When GeO2 (C2221) is calculated with r2SCAN+rVV10, the cell volume V (Z = 8) is 374.3 Å³.
We ran r2SCAN+U+rVV10 on FeI₂F₂ (Cmmm) and found that its volume of the conventional unit cell (Z = 2) is 221.1 Å³.
When SnWMoSe₅S (Cm) is calculated with rev-vdW-DF2, the cell volume is 400.3 Å³, the number of atoms in the cell is 18 and the volume per atom is 22.24 Å³.
We ran optB86b-vdW on filled skutterudite LaFe₄Sb₁₂ and found that its conventional cell volume is 761.9 Å³, its number of formula units Z is 2 and its volume per atom is 22.41 Å³.
When Y₂SbSe (C2/m) is calculated with r2SCAN, the unit cell volume is 215.1 Å³ and the number of formula units Z is 2.
When Y₃In₅ (Cmmm) is calculated with PBEsol, the volume of the unit cell is 395.7 Å³ and the number of atoms in the cell is 16.
When KLaTi₂O₆ (Amm2) is calculated with PBEsol, the unit-cell volume is 235.3 Å³ and the number of atoms in the cell is 20.
We ran PBEsol on CsRbGeF₄Br₂ (I4̄m2) and found that its unit cell volume (18 atoms) is 481.3 Å³ and its volume per atom is 26.74 Å³.